Computed values

Sc<sub>4</sub>S<sub>3</sub> (010) in Cmmm by r²SCAN => surface energy σ 0.78 J m⁻²